Simulation summary

formula, space group, system, method, remark, result
α-lanthanum scandium borate (11-1), -, "top layer O, then 2 O, from the bulk band edges", HSE06, -, surface electron affinity 1.25 eV
ScMgAu2Zn2 (10-11), "P-3m1, #164", "top layer a half-occupied layer of Sc, then Zn", r2SCAN, -, work function 3.65 eV
LiMg(NH3)2(BH4)3, "P6_3/m, #176", -, r2SCAN, -, mean Bader basin volume (Li) 3.9 Å³; mean Bader basin volume (Mg) 5.2 Å³; mean Bader basin volume (B) 3.7 Å³; mean Bader basin volume (N) 17.6 Å³; mean Bader basin volume (H) 8.3 Å³
1L TiS3/ZrSiSe interface, -, -, r2SCAN+rVV10, -, unrelaxed work of separation 0.304 J/m²; spacing 3.33 Å; work function of the contact 4.90 eV; change of vacuum level on adding the sheet 0.180 eV
CsTl2FeCl5, "I4/mcm, #140", -, r2SCAN+U+rVV10, -, mean electron mass 8.60 electron masses
Ag2BiScS4, "P2/m, #10", electrons in the conduction band, r2SCAN + SOC, "The undoped crystal's own electrons and holes change the coefficient by 10 μV/K or more up to 10¹⁸ per cm³ at 900 K, and the second set's often at heavier doping and lower temperature too. Those values hang on the gap, and on giving electrons and holes the same relaxation time. r2SCAN usually makes a gap too narrow. HSE06 gives these bands a gap of 1.15 eV", Seebeck coefficient at 900 K (doping 1e+18 per cm³) -335 μV/K; Seebeck coefficient at 900 K (doping 1e+19 per cm³) -498 μV/K; Seebeck coefficient at 900 K (doping 1e+20 per cm³) -312 μV/K; Seebeck coefficient at 900 K (doping 1e+21 per cm³) -138 μV/K
WTeSe, "C2/m, #12", -, HSE06, -, calculated band gap 0.00 eV
EuIrAl4Si2, "P4/mmm, #123", -, r2SCAN, -, nearest neighbours (Si–Si) 2.34 Å; nearest neighbours (Ir–Al) 2.51 Å; nearest neighbours (Eu–Si) 3.19 Å